crystal, symmetry, method, result
monoclinic HfZrTi4N6, No. 8, WC, conventional cell volume 246.4 Å³; number of atoms in the cell 24
rhombohedral CaZn2TeO6, No. 146, CAM-B3LYP, volume of the conventional unit cell (hexagonal axes) 357.4 Å³; number of formula units Z 3; volume per atom 11.91 Å³
monoclinic GaCl3, No. 12, HSE06+D3, volume of the conventional unit cell (Z = 4) 457.6 Å³
rhombohedral Zn2SnGeO6, No. 146, LDA, unit cell volume (hexagonal axes) 302.8 Å³; number of atoms in the cell 30
rock-salt ScN, Fm-3m, PET-MAD-S 1.6+D3(BJ) (machine-learned potential), unit-cell volume (Z = 4) 88.68 Å³
monoclinic NaLa2InTe4, No. 10, HSE06, unit cell volume 291.1 Å³; number of formula units Z 1
tetragonal Rh4Ga, No. 87, GGA-PBE, volume of the unit cell (Z = 2) 141.0 Å³
hexagonal Y2Al, No. 194, r²SCAN, unit-cell volume (6 atoms) 160.0 Å³; volume per atom 26.67 Å³
Zn2TiSnO6, R3, GGA-PBEsol, volume of the conventional unit cell (hexagonal axes) 325.2 Å³; number of formula units Z 3
AgSbI4, C2/c, r²SCAN+rVV10, unit cell volume 890.6 Å³; number of formula units Z 4
rhombohedral TaNb4C5, No. 166, PET-OMAD-S (machine-learned potential), "cell volume V (hexagonal axes, 30 atoms) 330.4 Å³; volume per atom 11.01 Å³"
Ba2Pd5Sb4, Fmmm, r²SCAN+rVV10, unit-cell volume (44 atoms) 1074 Å³; volume per atom 24.42 Å³
hexagonal LaPtPdIn, No. 187, r²SCAN, unit-cell volume 176.6 Å³; number of formula units Z 2
rhombohedral Ru2Ir2CuAl3, No. 166, GGA-PBEsol, "volume of the conventional unit cell (hexagonal axes, 24 atoms) 313.9 Å³"
monoclinic MgRh6Pt, No. 12, GGA-PBEsol, unit cell volume (Z = 2) 224.4 Å³; volume per atom 14.02 Å³
monoclinic Ti4GeSi7, No. 5, PET-MAD-S 1.6 (machine-learned potential), conventional cell volume 338.1 Å³; number of formula units Z 2